Computed values

compound & space group & method & remark & total magnetic moment [μB/formula unit] \\
\hline
Sn$_4$Ti$_3$Y$_2$ & #62 & r2SCAN meta-GGA & - & 2.80 \\
CuMnPo$_2$ & #129 & r2SCAN meta-GGA & - & 0.00 \\
H$_4$MnO$_2$Cl$_2$ & #12 & DFT (PBEsol) & not the ground state & 5.00 \\
YSc & P-6m2 & DFT (PBE) & - & 0.00 \\
MoO & #115 & r2SCAN+U & - & 0.00 \\
V$_2$H & #141 & r2SCAN meta-GGA & - & 0.00 \\
CrLaCl$_6$ & #225 & HSE06 hybrid DFT & another spin order may be lower & 3.00 \\
zinc-blende CdTe & - & r2SCAN meta-GGA & - & 0.00 \\
AlCd$_2$Cl$_5$ & #1 & r2SCAN+rVV10 & - & 0.00 \\
RaSrAuSi3 & Fmmm & r2SCAN meta-GGA & - & 0.00 \\
K3Ce2TiSe6 & C2/m & r2SCAN+rVV10 & - & 3.0 \\
ThOS & P4/nmm & r2SCAN+rVV10 & - & 0.00 \\
AuCo$_4$Cu$_5$Ca$_2$Ge$_4$O$_{24}$ & #16 & HSE06 hybrid DFT & - & 2.0 \\
Cu$_8$Mn & #139 & DFT-LDA & not the ground state & 3.91 \\
Cr$_3$NbO$_8$ & #6 & DFT (PBE) & another spin order may be lower & 7.00 \\
NbTaZr$_2$Ac$_2$O$_{12}$ & #3 & PBE0 & - & 0.00 \\
LuF$_3$ & #167 & r2SCAN+rVV10 & - & 0.00 \\
OsLiCl$_6$ & #148 & BEEF-vdW & another spin order may be lower & 3.00 \\
Ni4Au2Si7 & C2/m & r2SCAN meta-GGA & - & 0.00 \\
Y$_2$CaTe$_4$ & #10 & r2SCAN+rVV10 & - & 0.00 \\
Cu$_2$MgCaP$_2$ & #164 & r2SCAN+rVV10 & - & 0.00 \\
WNa$_3$O$_3$N & #31 & r2SCAN+rVV10 & - & 0.00 \\
MoY$_2$O$_5$ & #12 & r2SCAN meta-GGA & - & 0.00 \\
RbAgHgTe2 & P2/m & HSEsol & - & 0.00 \\